Calculated properties

Task: estimate the r²SCAN result for CoNi$_2$Sn$_8$ [P-1].
Answer: conventional cell volume 239.1 Å³, number of atoms in the cell 11 and volume per atom 21.74 Å³

Task: estimate the GGA-PBEsol result for Cd$_2$SSe [I-42d].
Answer: conventional cell volume 421.5 Å³, number of formula units Z 4 and volume per atom 26.34 Å³

Task: estimate the r²SCAN result for LiLa$_4$Cd$_3$ [I4/mmm].
Answer: conventional cell volume 484.2 Å³ and number of formula units Z 2

Task: estimate the r²SCAN result for Ta$_2$V$_3$Si [P6$_3$/mmc].
Answer: conventional cell volume (Z = 2) 174.7 Å³

Q: What does MACE-MPA-0 (machine-learned potential) give for Nb2Ni2GeSi [Pmc21]?
A: The conventional cell volume (12 atoms) is 169.0 Å³.

Task: estimate the r²SCAN result for FeIr$_8$ [I4/mmm].
Answer: conventional cell volume 252.2 Å³, number of atoms in the cell 18 and volume per atom 14.01 Å³

Q: What does GGA-PBEsol give for rock-salt CdTe [Fm-3m]?
A: The conventional cell volume is 214.4 Å³ and the number of atoms in the cell is 8.

Task: estimate the MACE-MPA-0 (machine-learned potential) result for PtNiCu$_2$ [R3m].
Answer: conventional cell volume (hexagonal axes) 155.1 Å³ and number of formula units Z 3

Task: estimate the r²SCAN result for Sn5Se7 [C2/m].
Answer: conventional cell volume 665.0 Å³, number of formula units Z 2 and volume per atom 27.71 Å³

Q: What does MACE-MPA-0 (a learned potential that was trained on PBE), at its own relaxed structure and not DFT's give for sodium triborate [P2$_1$/c]?
A: The conventional cell volume is 1268 Å³ and the number of atoms in the cell is 108.

Task: estimate the PET-OMAD-S+D3(BJ) (machine-learned potential) result for Sc2BiSbO6 [R3].
Answer: conventional cell volume (hexagonal axes, Z = 3) 393.7 Å³ and volume per atom 13.12 Å³

Q: What does GGA-PBEsol give for Ba$_2$HgMoO$_6$ [Fm-3m]?
A: The conventional cell volume is 595.2 Å³, the number of atoms in the cell is 40 and the volume per atom is 14.88 Å³.